First-principles data

* CdSiPBi [I212121]: DFT-PBEsol cell volume V 418.4 Å³, number of atoms in the cell 16
* SrZn3Al [I4mm]: r2SCAN+rVV10 volume of the conventional unit cell (Z = 2) 202.2 Å³, volume per atom 20.22 Å³